Simulation summary

hcp Al [P63/mmc] | r2SCAN | median phonon energy weighted by contribution to the resistivity at 77 K: 19 meV
tetragonal Sc2RuAg [P4/mmm] | r2SCAN | median phonon energy weighted by contribution to the resistivity at 77 K: 10 meV
HoRh2Ge2 [I4/mmm] | r2SCAN | median phonon energy weighted by contribution to the resistivity at 77 K: 11 meV
orthorhombic Y2Ni2Ga [Immm] | r2SCAN | median phonon energy weighted by contribution to the resistivity at 77 K: 14 meV